Calculated properties

Compound; Symmetry; Method; Remark; Electron effective mass m* [m_0]
GaAl4P5; I-4m2; mTASK; doubtful; 0.33